At the r²SCAN+U level, Ba3NiSb2O9 (space group P63/mmc) shows a field gradient Vzz (Ni) of -0.088 ×10²¹ V/m², a field gradient's asymmetry (Ni) of 0.13, a quadrupole coupling size (Ni) of 0.344 MHz, a highest NQR line (Ni) of 0.172 MHz, a field gradient Vzz (Sb) of 1.38 ×10²¹ V/m² and a field gradient's asymmetry (Sb) of 0.10.
At the r²SCAN+U level, Co1 O6 Rb1 Te1 (space group P312) shows a field gradient Vzz (Rb) of -6.53 ×10²¹ V/m², a field gradient's asymmetry (Rb) of 0.00, a quadrupole coupling size (Rb) of 21.1 MHz, a highest NQR line (Rb) of 10.5 MHz, a field gradient Vzz (Co) of -15.8 ×10²¹ V/m² and a field gradient's asymmetry (Co) of 0.00.
According to r²SCAN+U, Am2 O7 Sr1 Ti2 (space group I4/mmm) has a field gradient Vzz (Sr) of 1.68 ×10²¹ V/m², a field gradient's asymmetry (Sr) of 0.01, a quadrupole coupling size (Sr) of 12.4 MHz, a highest NQR line (Sr) of 2.06 MHz, a field gradient Vzz (Ti) of 0.53 ×10²¹ V/m² and a field gradient's asymmetry (Ti) of 0.13.
At the r²SCAN+rVV10 level, Cr1 Ge1 O1 S1 (space group Amm2) shows a field gradient Vzz (Cr) of -2.99 ×10²¹ V/m², a field gradient's asymmetry (Cr) of 0.01, a quadrupole coupling size (Cr) of 10.8 MHz, a highest NQR line (Cr) of 5.42 MHz, a field gradient Vzz (Ge) of -14.5 ×10²¹ V/m² and a field gradient's asymmetry (Ge) of 0.24.
At the r²SCAN+rVV10 level, In1 Mn1 Se5 Sn2 (space group Cmc21) shows a field gradient Vzz (Mn) of 1.17 ×10²¹ V/m², a field gradient's asymmetry (Mn) of 0.43, a quadrupole coupling size (Mn) of 9.35 MHz, a highest NQR line (Mn) of 2.71 MHz, a field gradient Vzz (In) of -3.86 ×10²¹ V/m² and a field gradient's asymmetry (In) of 0.19.
At the r2SCAN level, B6 Cr1 Mn2 (space group Immm) shows a field gradient Vzz (Cr) of 1.53 ×10²¹ V/m², a field gradient's asymmetry (Cr) of 0.32, a quadrupole coupling size (Cr) of 5.54 MHz, a highest NQR line (Cr) of 2.82 MHz, a field gradient Vzz (Mn) of 6.98 ×10²¹ V/m² and a field gradient's asymmetry (Mn) of 0.94.
According to r2SCAN, Ba3 Ir2 O9 Ti1 (space group P63/mmc) has a field gradient Vzz (Ti) of 1.01 ×10²¹ V/m², a field gradient's asymmetry (Ti) of 0.00, a quadrupole coupling size (Ti) of 6.05 MHz and a highest NQR line (Ti) of 1.30 MHz.
At the r²SCAN+rVV10 level, Ce1 K1 Se4 Si1 (space group P21) shows a field gradient Vzz (K) of 0.85 ×10²¹ V/m², a field gradient's asymmetry (K) of 0.37, a quadrupole coupling size (K) of 1.24 MHz, a highest NQR line (K) of 0.634 MHz, a field gradient Vzz (Si) of -0.82 ×10²¹ V/m² and a field gradient's asymmetry (Si) of 0.56.
According to r²SCAN+U, F6 Rb2 U1 (space group Cmcm) has a field gradient Vzz (Rb) of -0.96 ×10²¹ V/m², a field gradient's asymmetry (Rb) of 0.22, a quadrupole coupling size (Rb) of 3.10 MHz and a highest NQR line (Rb) of 1.56 MHz.
According to r2SCAN, In3 Mg2 Sc3 (space group Immm) has a field gradient Vzz (Mg) of -0.30 ×10²¹ V/m², a field gradient's asymmetry (Mg) of 0.41, a quadrupole coupling size (Mg) of 1.43 MHz and a highest NQR line (Mg) of 0.417 MHz.
According to r²SCAN+rVV10, Rb3 S8 Sn1 Y3 (space group R-3m) has a field gradient Vzz (Sn) of -0.61 ×10²¹ V/m² and a field gradient's asymmetry (Sn) of 0.00.
At the r2SCAN level, Cu1 Si2 Sr1 (space group Pnma) shows a field gradient Vzz (Sr) of 1.85 ×10²¹ V/m², a field gradient's asymmetry (Sr) of 0.64, a quadrupole coupling size (Sr) of 13.6 MHz, a highest NQR line (Sr) of 2.19 MHz, a field gradient Vzz (Cu) of -1.81 ×10²¹ V/m² and a field gradient's asymmetry (Cu) of 0.67.
According to r2SCAN, FeInZrS3 (space group Cmcm) has a field gradient Vzz (Fe) of 3.30 ×10²¹ V/m², a field gradient's asymmetry (Fe) of 0.41, a field gradient Vzz (In) of -2.26 ×10²¹ V/m², a field gradient's asymmetry (In) of 0.94, a quadrupole coupling size (In) of 42.2 MHz and a highest NQR line (In) of 6.50 MHz.
At the r2SCAN level, Pd1 Pt5 Zr2 (space group Pbam) shows a field gradient Vzz (Zr) of -0.72 ×10²¹ V/m², a field gradient's asymmetry (Zr) of 0.37, a quadrupole coupling size (Zr) of 3.09 MHz, a highest NQR line (Zr) of 0.902 MHz, a field gradient Vzz (Pd) of -6.59 ×10²¹ V/m² and a field gradient's asymmetry (Pd) of 0.05.
According to r²SCAN+rVV10, Cs1 Ni1 Te3 U1 (space group Cmcm) has a field gradient Vzz (Cs) of 5.14 ×10²¹ V/m², a field gradient's asymmetry (Cs) of 0.66, a quadrupole coupling size (Cs) of 0.426 MHz, a highest NQR line (Cs) of 0.087 MHz, a field gradient Vzz (Ni) of -5.37 ×10²¹ V/m² and a field gradient's asymmetry (Ni) of 0.69.
At the r2SCAN level, Zr3RhPt2Zn2Al (space group Amm2) shows a field gradient Vzz (Rh) of 6.31 ×10²¹ V/m², a field gradient's asymmetry (Rh) of 0.25, a field gradient Vzz (Zn) of 1.54 ×10²¹ V/m², a field gradient's asymmetry (Zn) of 0.11, a quadrupole coupling size (Zn) of 4.54 MHz and a highest NQR line (Zn) of 1.36 MHz.